Calculations on HfNiSi in Pnma with r2SCAN, harmonic, at constant volume yield a constant-volume heat capacity at 298 K (r2SCAN, harmonic approximation) of 66.6 J/(mol K).
With r2SCAN, harmonic, at constant volume, we obtain for InZn2AsN4 in I-42m, #121 a constant-volume heat capacity at 298 K (r2SCAN, harmonic approximation) of 146.4 J/(mol K).
With r2SCAN+rVV10, harmonic, at constant volume, we obtain for Th5SbTe4 in P4/mmm a constant-volume heat capacity at 298 K (r2SCAN, harmonic approximation) of 244 J/(mol K).
Calculations on CaP2O6N2H6 in P-3 with r2SCAN+rVV10, harmonic, at constant volume yield a constant-volume heat capacity at 298 K (r2SCAN, harmonic approximation) of 202 J/(mol K).